Formula; Symmetry; Case; Functional; Remark; Result
KAuSe; Cmcm; As atom occupying a Se lattice site, growth conditions giving the lowest defect formation energy; r²SCAN+rVV10 with HSE06 band edges; -; "formation energy with Fermi level at valence band top (charge +1) 1.04 eV; formation energy with Fermi level at valence band top (charge 0) 1.08 eV; formation energy with Fermi level at valence band top (charge -1) 2.48 eV"
V2MoO8; Cmm2; under uniaxial strain of +2% in the [100] direction; DD-r²SCANH; -; calculated band gap 2.52 eV
SrMg9Ga2; I41/amd; -; DFT-r2SCAN; -; bulk modulus 40 GPa
Sr2CaSnSe4; P2/m; at T = 600 K; r²SCAN+rVV10; -; "lattice thermal conductivity (a) 1.2 W/(m K); lattice thermal conductivity (b) 1.4 W/(m K); lattice thermal conductivity (c) 1.2 W/(m K)"
Ca8Mg2Ag; C2/m; -; DFT-r2SCAN; -; "shear modulus 8.8 GPa; Young's modulus 23.2 GPa; Poisson ratio 0.32; density 2.03 g/cm³; hydrostatic bulk modulus 22.1 GPa; universal anisotropy index 0.62"
NiGa on CdZnTe2(001); -; -; DFT-r2SCAN; -; interface energy 1.07 J/m²
zircon-type ZrSiO4; -; interstitial H paired with a F atom occupying an O lattice site; DFT-r2SCAN; -; "metastable transition level above valence band (+2/+1) 4.56 eV; metastable transition level above valence band (+1/0) 1.57 eV"
a-Hf0.7La0.23Y0.07OxNy (N/(N+O) = 0.43); -; -; r²SCAN+rVV10; a learned potential made the glass; "electronic dielectric constant 5.52; static dielectric constant 26.5"